| crystal | symmetry | functional | cell volume V [Å³] | number of formula units Z | volume per atom [Å³] |
|---|---|---|---|---|---|
| SrCa(CO3)2 | Pmc2_1 | DFT-r2SCAN | 246.0 | 2 | 12.30 |